1. In2AlGaS4 (space group C2): GGA-PBEsol cell volume (16 atoms) 370.2 Å³, volume per atom 23.14 Å³
2. Al2Se3 (space group I4_1md, #109): LDA cell volume (20 atoms) 523.8 Å³, volume per atom 26.19 Å³
3. NbWGe2Si2 (space group P4mm): r²SCAN cell volume (6 atoms) 88.84 Å³
4. β-Al2TiO5 (space group Cmcm): r²SCAN cell volume (Z = 4) 324.7 Å³
5. gamma-Mg2GeO4: r²SCAN+D3(BJ) cell volume 554.4 Å³, number of atoms in the cell 56
6. Pd8Zn2In (space group C2/m, #12): r²SCAN cell volume (22 atoms) 330.4 Å³
7. Na2Ti6O13 (space group C2/m, #12): r²SCANh cell volume 507.8 Å³, number of atoms in the cell 42, volume per atom 12.09 Å³
8. Gd6Ga2CO (space group Fm-3m, #225): r²SCAN cell volume 902.5 Å³, number of atoms in the cell 40
9. CoPt14Zn (space group Amm2): r²SCAN cell volume (32 atoms) 480.6 Å³
10. Ga2AlPSb2 (space group P3m1, #156): PET-OMAD-S (machine-learned potential) cell volume (Z = 1) 154.7 Å³, volume per atom 25.78 Å³
11. ilmenite-type ZnSiO3: BEEF-vdW cell volume (hexagonal axes) 282.1 Å³, number of atoms in the cell 30, volume per atom 9.403 Å³
12. AuAg2 (space group P-3m1, #164): LDA cell volume (Z = 1) 48.71 Å³
13. ReO3-type WO3: LDA cell volume (Z = 1) 53.34 Å³
14. LiScPt (space group P2_1/m, #11): GGA-PBEsol cell volume 99.70 Å³, number of formula units Z 2
15. Sr2CdGeN (space group P2_1/m, #11): vdW-DF2 cell volume 272.4 Å³, number of formula units Z 2
16. Hf2GaN (space group R-3m, #166): r²SCAN+D3(BJ)-ATM cell volume (hexagonal axes, 12 atoms) 182.9 Å³, volume per atom 15.25 Å³